Computed values

* Ta2WS6 (space group C2/m): rev-vdW-DF2 cell volume (Z = 2) 337.8 Å³
* Ru₃Co₂Rh₃ (space group Pmm2): DFT (PBEsol) cell volume 101.5 Å³, number of atoms in the cell 8
* TlO3Cl (space group R3m): HSE06 hybrid DFT (remark: doubtful: it relaxed to a cell whose proportions differ from the given one's by over 8%) cell volume (hexagonal axes) 282.0 Å³, number of formula units Z 3
* Ga3BP4 (space group R3m): PET-OMat-S (machine-learned potential) cell volume (hexagonal axes) 443.3 Å³, number of atoms in the cell 24
* Hf₂CN (space group C2): DFT (PBE) cell volume (24 atoms) 292.0 Å³
* TaNi₅Cu₂ (space group I4/mmm): r2SCAN meta-GGA cell volume (Z = 2) 183.4 Å³, volume per atom 11.46 Å³
* CsAg (space group Pm3̄m): r2SCAN meta-GGA cell volume 87.22 Å³, number of formula units Z 1, volume per atom 43.61 Å³
* Na₂AuAs (space group Cmcm): r2SCANh cell volume (16 atoms) 358.4 Å³, volume per atom 22.40 Å³
* ThNiPb (space group P6₃mc): r2SCAN meta-GGA cell volume 433.6 Å³, number of formula units Z 6, volume per atom 24.09 Å³
* Cs₂RbScF₆ (space group I4/m): r2SCAN meta-GGA cell volume 410.8 Å³, number of formula units Z 2
* Pt2Mo-type VNi₂: PET-OMAD-S (machine-learned potential) cell volume 65.87 Å³, number of atoms in the cell 6
* MgIn₂S₄ (space group P4̄2m): r2SCAN+D3(BJ) cell volume (7 atoms) 173.5 Å³